Simulation summary

Crystal; Space group; Functional; Optical dielectric constant calculated with r2SCAN
tetragonal Ba₂MoO₅; P4mm; r2SCAN; 3.75
triclinic YBiHf₂O₈; P1; r2SCAN; 4.95